Simulation summary

We ran hybrid DFT (HSE06) on Ag3PTe4 in Pmn2_1, No. 31 and found that its theoretical Eg is 0.7 eV. When LaMgIr in Pnma is calculated with DFT (r2SCAN), the La 5d PDOS at EF (states/eV/La atom) is 0.64, the La 4f PDOS at EF (states/eV/La atom) is 0.077 and the Ir 5d PDOS at EF (states/eV/Ir atom) is 0.23.